First-principles data

| Formula | Symmetry | Case | Method | Result | experimental value |
|---|---|---|---|---|---|
| trigonal ScGaO | P3̄, trigonal | - | PET-MAD, harmonic, on a structure that the potential relaxed and DFT didn't | ω_upper/ω_lower of the lowest phonon gap (MLIP, 1 if none) 1; zero-point energy from a machine-learned potential 49.0 meV/atom; vibrational entropy at 298 K from a machine-learning potential 74.7 J/(mol K) | - |
| monoclinic Ca₂Mn₂Si₂C | C2/m, monoclinic | - | r²SCAN | E above hull 70 meV/atom; cohesive energy of the solid 4.32 eV/atom; electronic density of states at the Fermi level N(E_F) 0.19 per eV per atom; band-structure Sommerfeld coefficient γ_band 3.15 mJ/(mol K²); mass density 3.57 g/cm3 | - |
| monoclinic TaWMo₂ | C2/m, monoclinic | - | PBEsol+DMFT | electronic heat capacity coefficient 3.776 mJ/(mol K²) | - |
| trigonal Zr₄CSb₂As | P3̄m1, trigonal | - | r²SCAN | E above hull 96 meV/atom; cohesive energy of the solid 5.72 eV/atom; electronic density of states at the Fermi level N(E_F) 0.49 per eV per atom; band-structure Sommerfeld coefficient γ_band 9.28 mJ/(mol K²); mass density 7.15 g/cm3; formation energy E_f calculated with spin–orbit coupling (SOC) -0.933 eV/atom | - |
| tetragonal CaLaRu₂Sn₂ | P4mm, tetragonal | - | PBEsol+DMFT | electronic heat capacity coefficient 9.450 mJ/(mol K²) | - |
| monoclinic Tl₃MnSn₂Te₆ | C2/m, monoclinic | - | r²SCAN+rVV10 | E above hull 28 meV/atom; cohesive energy of the solid 3.04 eV/atom; electronic density of states at the Fermi level N(E_F) 0.51 per eV per atom; band-structure Sommerfeld coefficient γ_band 14.4 mJ/(mol K²); mass density 7.49 g/cm3; formation energy E_f calculated with spin–orbit coupling (SOC) -0.309 eV/atom | - |
| VNi2Si3 | Fmmm | - | PBEsol+DMFT | electronic heat capacity coefficient 23.310 mJ/(mol K²) | - |
| hexagonal Zr₄SnC₂Sb | P6̄m2, hexagonal | - | r²SCAN | E above hull 30 meV/atom; cohesive energy of the solid 6.36 eV/atom; electronic density of states at the Fermi level N(E_F) 0.48 per eV per atom; band-structure Sommerfeld coefficient γ_band 9.12 mJ/(mol K²); mass density 7.24 g/cm3; formation energy E_f calculated with spin–orbit coupling (SOC) -0.888 eV/atom | - |
| tetragonal Ti₂TaVN₂ | P4mm, tetragonal | (100) biaxial strain, ε = -1.5% | PBEsol+DMFT | electronic heat capacity coefficient 8.874 mJ/(mol K²) | - |
| tetragonal CoNi₄Pt₃ | P4/mmm, tetragonal | - | r²SCAN | E above hull 46 meV/atom; cohesive energy of the solid 5.12 eV/atom; electronic density of states at the Fermi level N(E_F) 1.10 per eV per atom; band-structure Sommerfeld coefficient γ_band 20.64 mJ/(mol K²); mass density 14.56 g/cm3; formation energy E_f calculated with spin–orbit coupling (SOC) -0.065 eV/atom | - |
| cubic Ti₃TaC₄ | Pm3̄m, cubic | - | r²SCAN | phonon entropy at 50 K 3.2 J/(mol K); phonon entropy at 100 K 20.0 J/(mol K); phonon entropy at 200 K 68.0 J/(mol K); phonon entropy at 298 K 116.0 J/(mol K); phonon entropy at 600 K 229.6 J/(mol K); phonon entropy at 1000 K 324.8 J/(mol K) | - |
| orthorhombic Ti₂Mn₃Al | Cmmm, orthorhombic | - | PBEsol+DMFT | electronic heat capacity coefficient 67.38 mJ/(mol K²) | - |
| hexagonal NbSi₂ | - | - | r²SCAN, quasi-harmonic to first order, at constant pressure, with the electrons' part, if any | C_p(300 K) from r2SCAN 66.0 J/(mol K) | heat capacity 15.443 cal/(mol K) (298 K) |
| monoclinic La₃Co₂In₃ | C2/m, monoclinic | - | r²SCAN | E above hull 91 meV/atom; cohesive energy of the solid 3.96 eV/atom; electronic density of states at the Fermi level N(E_F) 0.51 per eV per atom; band-structure Sommerfeld coefficient γ_band 9.68 mJ/(mol K²); mass density 7.49 g/cm3 | - |
| CrPd6Sb | P4/mmm | - | r²SCAN | E above hull 27 meV/atom; cohesive energy of the solid 4.10 eV/atom; electronic density of states at the Fermi level N(E_F) 0.68 per eV per atom; band-structure Sommerfeld coefficient γ_band 12.88 mJ/(mol K²); mass density 10.89 g/cm3; formation energy E_f calculated with spin–orbit coupling (SOC) -0.262 eV/atom | - |
| orthorhombic Ca₄Mn₂O₇ | Cmce, orthorhombic | - | r²SCAN+U | phonon entropy at 50 K 13 J/(mol K); phonon entropy at 100 K 58 J/(mol K); phonon entropy at 200 K 170 J/(mol K); phonon entropy at 298 K 265 J/(mol K); phonon entropy at 600 K 465 J/(mol K); phonon entropy at 1000 K 624 J/(mol K) | - |
| Ba2RhVO6 | Fm-3m | - | r²SCAN | lowest optical-branch frequency at the BZ center (negative for an imaginary mode) 134.3 cm⁻¹; orientation-averaged linear thermal expansion coefficient α_L(300 K) 10.14 10⁻⁶/K; Grüneisen constant γ at 300 K 2.023; C_p(300 K) 205.9 J/(mol K); S at 298.15 K 210.8 J/(mol K) | - |
| RuWO5 | Amm2 | +1.5% biaxial strain in the (100) plane, other dimensions held | PBEsol+DMFT | electronic heat capacity coefficient 5.922 mJ/(mol K²) | - |
| KZn4(BO3)3 | P2/c | - | r²SCAN | phonon entropy at 50 K 39 J/(mol K); phonon entropy at 100 K 114 J/(mol K); phonon entropy at 200 K 243 J/(mol K); phonon entropy at 298 K 347 J/(mol K); phonon entropy at 600 K 576 J/(mol K); phonon entropy at 1000 K 772 J/(mol K) | - |
| trigonal BaCa₂Sb₂ | P3̄m1, trigonal | - | r²SCAN+rVV10 | phonon entropy at 50 K 34.5 J/(mol K); phonon entropy at 100 K 89.5 J/(mol K); phonon entropy at 200 K 164.5 J/(mol K); phonon entropy at 298 K 212.0 J/(mol K); phonon entropy at 600 K 297.5 J/(mol K); phonon entropy at 1000 K 361.0 J/(mol K) | - |
| orthorhombic La₈MgNi₂Al | Imm2, orthorhombic | - | r²SCAN | E above hull 16 meV/atom; cohesive energy of the solid 4.05 eV/atom; electronic density of states at the Fermi level N(E_F) 1.11 per eV per atom; band-structure Sommerfeld coefficient γ_band 31.4 mJ/(mol K²); mass density 6.01 g/cm3 | - |
| monoclinic Fe₂Pd₈Sn | C2/m, monoclinic | - | r²SCAN | E above hull 24 meV/atom; cohesive energy of the solid 4.39 eV/atom; electronic density of states at the Fermi level N(E_F) 0.51 per eV per atom; band-structure Sommerfeld coefficient γ_band 13.1 mJ/(mol K²); mass density 10.89 g/cm3; formation energy E_f calculated with spin–orbit coupling (SOC) -0.256 eV/atom | - |
| orthorhombic CaLaPd₂Ge₄ | Amm2, orthorhombic | - | r²SCAN | E above hull 40 meV/atom; cohesive energy of the solid 4.47 eV/atom; electronic density of states at the Fermi level N(E_F) 0.38 per eV per atom; band-structure Sommerfeld coefficient γ_band 7.12 mJ/(mol K²); mass density 6.82 g/cm3 | - |
| CsMnBr3 | P63/mmc | - | r²SCAN+U+rVV10 | constant-volume heat capacity at 50 K 71.5 J/(mol K); constant-volume heat capacity at 100 K 104.0 J/(mol K); constant-volume heat capacity at 200 K 118.5 J/(mol K); constant-volume heat capacity at 298 K 122.0 J/(mol K); constant-volume heat capacity at 600 K 124.0 J/(mol K); constant-volume heat capacity at 1000 K 124.5 J/(mol K) | - |
| orthorhombic LaPd₇Cu₅ | Imm2, orthorhombic | - | r²SCAN | E above hull 1 meV/atom; cohesive energy of the solid 4.35 eV/atom; electronic density of states at the Fermi level N(E_F) 0.28 per eV per atom; band-structure Sommerfeld coefficient γ_band 8.5 mJ/(mol K²); mass density 10.28 g/cm3 | - |
| KNp2Cl8 | P-1 | - | r²SCAN+rVV10 | E above hull 2 meV/atom; cohesive energy of the solid 4.29 eV/atom; electronic density of states at the Fermi level N(E_F) 0.48 per eV per atom; band-structure Sommerfeld coefficient γ_band 12.5 mJ/(mol K²); mass density 4.77 g/cm3; formation energy E_f calculated with spin–orbit coupling (SOC) -2.339 eV/atom | - |
| rhombohedral MgZr₃Rh₄ | R3̄m, rhombohedral | - | r²SCAN | E above hull 37 meV/atom; cohesive energy of the solid 5.89 eV/atom; electronic density of states at the Fermi level N(E_F) 0.76 per eV per atom; band-structure Sommerfeld coefficient γ_band 14.32 mJ/(mol K²); mass density 8.60 g/cm3 | - |
| orthorhombic CoPTe | Pmn2₁, orthorhombic | (100) facet, d_slab = 5.4 Å | PBEsol+DMFT | electronic heat capacity coefficient 4.440 mJ/(mol K²) | - |
| monoclinic Y₆Sb₃AsSe₂ | C2/m, monoclinic | - | r²SCAN+rVV10 | E above hull 17 meV/atom; cohesive energy of the solid 5.28 eV/atom; electronic density of states at the Fermi level N(E_F) 0.28 per eV per atom; band-structure Sommerfeld coefficient γ_band 7.9 mJ/(mol K²); mass density 5.87 g/cm3; formation energy E_f calculated with spin–orbit coupling (SOC) -1.708 eV/atom | - |
| rhombohedral BaCaTe₂ | R3̄m, rhombohedral | - | r²SCAN | S at 298.15 K 181.32 J/(mol K) | - |
| tetragonal RuSn₂ | I4/mcm, tetragonal | - | PBEsol+DMFT | electronic heat capacity coefficient 5.289 mJ/(mol K²) | - |
| orthorhombic Mg₂CoRuSb₂ | Ibam, orthorhombic | - | r²SCAN | E above hull 73 meV/atom; cohesive energy of the solid 3.53 eV/atom; electronic density of states at the Fermi level N(E_F) 0.52 per eV per atom; band-structure Sommerfeld coefficient γ_band 7.38 mJ/(mol K²); mass density 6.64 g/cm3; formation energy E_f calculated with spin–orbit coupling (SOC) -0.271 eV/atom | - |